Computed values

Calculations on ZrSe<sub>2</sub> [No. 186] with HSE06 with spin–orbit coupling yield a relaxation-time-normalized electrical conductivity of the undoped crystal at 600 K of 0.0020 ×10¹⁸ per Ω m s and a relaxation-time-normalized electrical conductivity of the undoped crystal at 900 K of 0.070 ×10¹⁸ per Ω m s.
Calculations on kesterite Ag2ZnGeS4 with r2SCAN with spin–orbit coupling yield a relaxation-time-normalized electrical conductivity of the undoped crystal at 900 K of 0.0012 ×10¹⁸ per Ω m s.
Calculations on SrCd<sub>2</sub>As<sub>2</sub> [No. 164] with r2SCAN with spin–orbit coupling (remark: The undoped crystal's own electrons and holes change the coefficient by 10 μV/K or more up to 10¹⁸ per cm³ at 900 K, and the second set's often at heavier doping and lower temperature too. Those values hang on the gap, and on giving electrons and holes the same relaxation time. r2SCAN usually makes a gap too narrow. HSE06 gives these bands a gap of 0.84 eV) yield an intrinsic σ/τ along the a axis at 600 K of 0.0066 ×10¹⁸ per Ω m s, an intrinsic σ/τ along the a axis at 900 K of 0.11 ×10¹⁸ per Ω m s, a σ<sub>cc</sub>/τ at zero doping and T = 600 K of 0.0018 ×10¹⁸ per Ω m s and a σ<sub>cc</sub>/τ at zero doping and T = 900 K of 0.030 ×10¹⁸ per Ω m s.
Calculations on BeSiSb2 [I-42d] with HSE06 with spin–orbit coupling yield an intrinsic σ/τ along the a axis at 600 K of 0.0040 ×10¹⁸ per Ω m s, an intrinsic σ/τ along the a axis at 900 K of 0.080 ×10¹⁸ per Ω m s, a σ<sub>cc</sub>/τ at zero doping and T = 600 K of 0.0033 ×10¹⁸ per Ω m s and a σ<sub>cc</sub>/τ at zero doping and T = 900 K of 0.068 ×10¹⁸ per Ω m s.
With HSE06 with spin–orbit coupling, we obtain for cubic antiperovskite Ca<sub>3</sub>GeO a relaxation-time-normalized electrical conductivity of the undoped crystal at room temperature of 0.00030 ×10¹⁸ per Ω m s, a relaxation-time-normalized electrical conductivity of the undoped crystal at 600 K of 0.058 ×10¹⁸ per Ω m s and a relaxation-time-normalized electrical conductivity of the undoped crystal at 900 K of 0.44 ×10¹⁸ per Ω m s.
Calculations on Y2S3 [Pnma] with r2SCAN with spin–orbit coupling (remark: The undoped crystal's own electrons and holes change the coefficient by 10 μV/K or more up to 10¹⁸ per cm³ at 900 K, and the second set's often at heavier doping and lower temperature too. Those values hang on the gap, and on giving electrons and holes the same relaxation time. r2SCAN usually makes a gap too narrow. HSE06 gives these bands a gap of 1.44 eV) yield a relaxation-time-normalized electrical conductivity of the undoped crystal at 600 K of 0.00027 ×10¹⁸ per Ω m s and a relaxation-time-normalized electrical conductivity of the undoped crystal at 900 K of 0.012 ×10¹⁸ per Ω m s.
Calculations on CaPd<sub>2</sub>F<sub>6</sub> [No. 15] with r2SCAN with spin–orbit coupling (remark: The undoped crystal's own electrons and holes change the coefficient by 10 μV/K or more up to 10¹⁹ per cm³ at 900 K, and the second set's often at heavier doping and lower temperature too. Those values hang on the gap, and on giving electrons and holes the same relaxation time. r2SCAN usually makes a gap too narrow. HSE06 gives these bands a gap of 2.71 eV) yield an intrinsic σ/τ along the most conductive axis at 600 K of 0.0017 ×10¹⁸ per Ω m s, an intrinsic σ/τ along the most conductive axis at 900 K of 0.060 ×10¹⁸ per Ω m s, an undoped electrical conductivity over relaxation time along the second principal axis at 600 K of 0.0016 ×10¹⁸ per Ω m s, an undoped electrical conductivity over relaxation time along the second principal axis at 900 K of 0.055 ×10¹⁸ per Ω m s, a lowest principal conductivity over scattering time at 600 K without doping of 0.00016 ×10¹⁸ per Ω m s and a lowest principal conductivity over scattering time at 900 K without doping of 0.0039 ×10¹⁸ per Ω m s.
Calculations on HfZrTiPd<sub>4</sub>As<sub>4</sub> [No. 6] with HSE06 with spin–orbit coupling yield a relaxation-time-normalized electrical conductivity of the undoped crystal at room temperature of 18 ×10¹⁸ per Ω m s, a relaxation-time-normalized electrical conductivity of the undoped crystal at 600 K of 19 ×10¹⁸ per Ω m s and a relaxation-time-normalized electrical conductivity of the undoped crystal at 900 K of 22 ×10¹⁸ per Ω m s.
Calculations on monoclinic SrBiO<sub>3</sub> with HSE06 with spin–orbit coupling yield an intrinsic σ/τ along the most conductive axis at 600 K of 0.00039 ×10¹⁸ per Ω m s, an intrinsic σ/τ along the most conductive axis at 900 K of 0.020 ×10¹⁸ per Ω m s, an undoped electrical conductivity over relaxation time along the second principal axis at 600 K of 0.00035 ×10¹⁸ per Ω m s, an undoped electrical conductivity over relaxation time along the second principal axis at 900 K of 0.019 ×10¹⁸ per Ω m s, a lowest principal conductivity over scattering time at 600 K without doping of 0.00021 ×10¹⁸ per Ω m s and a lowest principal conductivity over scattering time at 900 K without doping of 0.012 ×10¹⁸ per Ω m s.
With HSE06 with spin–orbit coupling, we obtain for TlCu<sub>3</sub>Se<sub>2</sub> [No. 12] a lowest principal conductivity over scattering time at room temperature without doping of 4.8e-06 ×10¹⁸ per Ω m s, a lowest principal conductivity over scattering time at 600 K without doping of 0.0076 ×10¹⁸ per Ω m s and a lowest principal conductivity over scattering time at 900 K without doping of 0.13 ×10¹⁸ per Ω m s.
Calculations on CuAuS4 [P2/c] with r2SCAN with spin–orbit coupling (remark: The undoped crystal's own electrons and holes change the coefficient by 10 μV/K or more up to 10¹⁸ per cm³ at 300 K, up to 10¹⁹ at 600 K and up to 10²⁰ at 900 K, and the second set's often at heavier doping and lower temperature too. Those values, of which some even have their sign reversed, hang on the gap, and on giving electrons and holes the same relaxation time. r2SCAN usually makes a gap too narrow. HSE06 gives these bands a gap of 0.71 eV) yield an intrinsic σ/τ along the most conductive axis at room temperature of 0.063 ×10¹⁸ per Ω m s, an intrinsic σ/τ along the most conductive axis at 600 K of 1.3 ×10¹⁸ per Ω m s, an intrinsic σ/τ along the most conductive axis at 900 K of 5.2 ×10¹⁸ per Ω m s, an undoped electrical conductivity over relaxation time along the second principal axis at room temperature of 0.042 ×10¹⁸ per Ω m s, an undoped electrical conductivity over relaxation time along the second principal axis at 600 K of 1.0 ×10¹⁸ per Ω m s and an undoped electrical conductivity over relaxation time along the second principal axis at 900 K of 3.9 ×10¹⁸ per Ω m s.
With r2SCAN with spin–orbit coupling, we obtain for Ag<sub>2</sub>CdSiTe<sub>2</sub>Se<sub>2</sub> [No. 42] (remark: The undoped crystal's own electrons and holes change the coefficient by 10 μV/K or more up to 10¹⁸ per cm³ at 600 K and up to 10¹⁹ at 900 K, and the second set's often at heavier doping and lower temperature too. Those values, of which some even have their sign reversed, hang on the gap, and on giving electrons and holes the same relaxation time. r2SCAN usually makes a gap too narrow. HSE06 gives these bands a gap of 0.91 eV) a σ<sub>cc</sub>/τ at zero doping and T = 300 K of 0.00019 ×10¹⁸ per Ω m s, a σ<sub>cc</sub>/τ at zero doping and T = 600 K of 0.043 ×10¹⁸ per Ω m s and a σ<sub>cc</sub>/τ at zero doping and T = 900 K of 0.32 ×10¹⁸ per Ω m s.
Calculations on CdZn<sub>4</sub>Se<sub>5</sub> [No. 160] with HSE06 with spin–orbit coupling yield a relaxation-time-normalized electrical conductivity of the undoped crystal at 900 K of 5.6e-05 ×10¹⁸ per Ω m s.
With r2SCAN with spin–orbit coupling, we obtain for α-B [R-3m] a relaxation-time-normalized electrical conductivity of the undoped crystal at 900 K of 0.00075 ×10¹⁸ per Ω m s.
Calculations on Mg<sub>2</sub>Rh<sub>5</sub>AlB<sub>2</sub> [No. 127] with r2SCAN with spin–orbit coupling (remark: The undoped crystal's own electrons and holes change the coefficient by 10 μV/K or more up to 10²¹ per cm³ at 300 K, up to 10²¹ at 600 K and up to 10²¹ at 900 K, and the second set's often at heavier doping and lower temperature too. Those values hang on the overlap, and on giving electrons and holes the same relaxation time. r2SCAN can close a real gap) yield a relaxation-time-normalized electrical conductivity of the undoped crystal at room temperature of 350 ×10¹⁸ per Ω m s, a relaxation-time-normalized electrical conductivity of the undoped crystal at 600 K of 350 ×10¹⁸ per Ω m s and a relaxation-time-normalized electrical conductivity of the undoped crystal at 900 K of 340 ×10¹⁸ per Ω m s.
With HSE06 with spin–orbit coupling, we obtain for FeAs<sub>2</sub> [No. 58] an intrinsic σ/τ along the a axis at 900 K of 0.0040 ×10¹⁸ per Ω m s and a relaxation-time-normalized electrical conductivity of the undoped crystal parallel to the b axis at 900 K of 0.0046 ×10¹⁸ per Ω m s.
Calculations on Re<sub>2</sub>SbO<sub>6</sub> [No. 15] with r2SCAN with spin–orbit coupling (remark: The undoped crystal's own electrons and holes change the coefficient by 10 μV/K or more up to 10²¹ per cm³ at 300 K, up to 10²¹ at 600 K and up to 10²¹ at 900 K, and the second set's often at heavier doping and lower temperature too. Those values, of which some even have their sign reversed, hang on the overlap, and on giving electrons and holes the same relaxation time. r2SCAN can close a real gap. HSE06 gives these bands no gap) yield an intrinsic σ/τ along the most conductive axis at room temperature of 160 ×10¹⁸ per Ω m s, an intrinsic σ/τ along the most conductive axis at 600 K of 150 ×10¹⁸ per Ω m s, an intrinsic σ/τ along the most conductive axis at 900 K of 140 ×10¹⁸ per Ω m s, an undoped electrical conductivity over relaxation time along the second principal axis at room temperature of 140 ×10¹⁸ per Ω m s, an undoped electrical conductivity over relaxation time along the second principal axis at 600 K of 140 ×10¹⁸ per Ω m s and an undoped electrical conductivity over relaxation time along the second principal axis at 900 K of 130 ×10¹⁸ per Ω m s.
Calculations on BaTiN2 [No. 129] with r2SCAN with spin–orbit coupling (remark: The undoped crystal's own electrons and holes change the coefficient by 10 μV/K or more up to 10¹⁸ per cm³ at 900 K, and the second set's often at heavier doping and lower temperature too. Those values hang on the gap, and on giving electrons and holes the same relaxation time. r2SCAN usually makes a gap too narrow. HSE06 gives these bands a gap of 1.74 eV) yield a relaxation-time-normalized electrical conductivity of the undoped crystal at 600 K of 0.0013 ×10¹⁸ per Ω m s and a relaxation-time-normalized electrical conductivity of the undoped crystal at 900 K of 0.049 ×10¹⁸ per Ω m s.
Calculations on rhombohedral Al4C3 [R-3m] with r2SCAN with spin–orbit coupling yield an intrinsic σ/τ along the a axis at 900 K of 0.00076 ×10¹⁸ per Ω m s and a σ<sub>cc</sub>/τ at zero doping and T = 900 K of 7.6e-05 ×10¹⁸ per Ω m s.
Calculations on monoclinic BaBiO<sub>3</sub> [No. 12] with r2SCAN with spin–orbit coupling (remark: The undoped crystal's own electrons and holes change the coefficient by 10 μV/K or more up to 10¹⁸ per cm³ at 300 K, up to 10²⁰ at 600 K and up to 10²⁰ at 900 K, and the second set's often at heavier doping and lower temperature too. Those values, of which some even have their sign reversed, hang on the gap, and on giving electrons and holes the same relaxation time. r2SCAN usually makes a gap too narrow. HSE06 gives these bands a gap of 0.59 eV) yield an intrinsic σ/τ along the most conductive axis at room temperature of 0.075 ×10¹⁸ per Ω m s, an intrinsic σ/τ along the most conductive axis at 600 K of 1.6 ×10¹⁸ per Ω m s, an intrinsic σ/τ along the most conductive axis at 900 K of 5.3 ×10¹⁸ per Ω m s, an undoped electrical conductivity over relaxation time along the second principal axis at room temperature of 0.048 ×10¹⁸ per Ω m s, an undoped electrical conductivity over relaxation time along the second principal axis at 600 K of 1.1 ×10¹⁸ per Ω m s and an undoped electrical conductivity over relaxation time along the second principal axis at 900 K of 4.0 ×10¹⁸ per Ω m s.
With HSE06 with spin–orbit coupling, we obtain for BiSb<sub>3</sub>Te<sub>6</sub> [No. 8] an intrinsic σ/τ along the most conductive axis at room temperature of 0.23 ×10¹⁸ per Ω m s, an intrinsic σ/τ along the most conductive axis at 600 K of 2.5 ×10¹⁸ per Ω m s, an intrinsic σ/τ along the most conductive axis at 900 K of 6.6 ×10¹⁸ per Ω m s, an undoped electrical conductivity over relaxation time along the second principal axis at room temperature of 0.22 ×10¹⁸ per Ω m s, an undoped electrical conductivity over relaxation time along the second principal axis at 600 K of 2.5 ×10¹⁸ per Ω m s and an undoped electrical conductivity over relaxation time along the second principal axis at 900 K of 6.6 ×10¹⁸ per Ω m s.
With r2SCAN with spin–orbit coupling, we obtain for BaLaAuSeS2 [Cmcm] a relaxation-time-normalized electrical conductivity of the undoped crystal at 900 K of 3.5e-05 ×10¹⁸ per Ω m s.
Calculations on Ag<sub>2</sub>CdGeTe<sub>3</sub>Se [No. 8] with r2SCAN with spin–orbit coupling (remark: The undoped crystal's own electrons and holes change the coefficient by 10 μV/K or more up to 10¹⁸ per cm³ at 300 K, up to 10¹⁹ at 600 K and up to 10²⁰ at 900 K, and the second set's often at heavier doping and lower temperature too. Those values, of which some even have their sign reversed, hang on the gap, and on giving electrons and holes the same relaxation time. r2SCAN usually makes a gap too narrow. HSE06 gives these bands a gap of 0.50 eV) yield an intrinsic σ/τ along the most conductive axis at room temperature of 0.063 ×10¹⁸ per Ω m s, an intrinsic σ/τ along the most conductive axis at 600 K of 0.64 ×10¹⁸ per Ω m s, an intrinsic σ/τ along the most conductive axis at 900 K of 2.1 ×10¹⁸ per Ω m s, an undoped electrical conductivity over relaxation time along the second principal axis at room temperature of 0.037 ×10¹⁸ per Ω m s, an undoped electrical conductivity over relaxation time along the second principal axis at 600 K of 0.44 ×10¹⁸ per Ω m s and an undoped electrical conductivity over relaxation time along the second principal axis at 900 K of 1.4 ×10¹⁸ per Ω m s.
With HSE06 with spin–orbit coupling, we obtain for Sr<sub>5</sub>Sn<sub>3</sub> [No. 140] an intrinsic σ/τ along the a axis at room temperature of 4.9 ×10¹⁸ per Ω m s, an intrinsic σ/τ along the a axis at 600 K of 9.2 ×10¹⁸ per Ω m s, an intrinsic σ/τ along the a axis at 900 K of 15 ×10¹⁸ per Ω m s and a σ<sub>cc</sub>/τ at zero doping and T = 300 K of 6.7 ×10¹⁸ per Ω m s.